DFT results

formula; space group; theory; result
CaIrAl4Si2; P4/mmm; r2SCAN; K_0 102 GPa
Lu2CoRuO6; P21/m; r2SCAN+U; "volumetric mass density 9.01 g/cm³; energy relative to competing phases 32 meV/atom"